DFT results

- MgFeIrO6 in No. 163: HSE06 hybrid DFT calculated spin-resolved band gap (one channel) 1.07 eV
- SrCa7Co6Fe2O24 in Amm2: HSE06 hybrid DFT calculated spin-resolved band gap (one channel) 1.83 eV